DFT results

Formula & Space group & Theory & Result \\
\hline
K$_3$PmSe$_6$Tb$_2$ & C2/m & r²SCAN+rVV10 & m$_h$* along a 0.51 m₀; hole effective mass along [010] 0.51 m₀; effective mass of holes along c* 2.8 m₀ \\
Rb8I4Br3Cl & R-3m & r²SCAN+rVV10 & in-plane (ab) hole effective mass 2.9 m₀; m*$_h$,∥c 31 m₀ \\